Simulation summary

Formula  Symmetry  System  Method  Cubic anharmonic force as a percentage of the harmonic force at classical thermal displacements  % of heat-carrying phonon scattering from 4ph processes  Percentage of lattice thermal conductivity from wave-like tunnelling
clinoenstatite (MgSiO₃)  P2₁/c  calculated at 300 K  r2SCAN meta-GGA  13  7  8
Cs₂U₂O₇  C2/m  calculated at 300 K  r2SCAN meta-GGA  16  24  20
NiSiF₆  R3̄  calculated at 600 K  r²SCAN+U  20  19  9
2H delafossite AuAlO₂  -  calculated at 600 K  r2SCAN meta-GGA  21  16  2
CdS  Pmmn  calculated at 300 K  r²SCAN+rVV10  24  23  5
AlGeP  P3m1  calculated at 300 K  r2SCAN meta-GGA  15  7  0.00
SrCaZnP₂  Cmc2₁  calculated at 300 K  r2SCAN meta-GGA  19  5  6
Y₃O₃Se  R3̄  calculated at 600 K  r2SCAN meta-GGA  21  5  8
Na₂CuP₂O₇  C2/c  calculated at 300 K  r2SCAN meta-GGA  14  24  25
Sr₃CuIrO₆  C2/c  calculated at 300 K  r2SCAN meta-GGA  16  4  8
LuCrO₃  Pnma  calculated at 300 K  r²SCAN+U  14  11  4
BaAuSeF  Cmme  calculated at 300 K  r2SCAN meta-GGA  25  20  8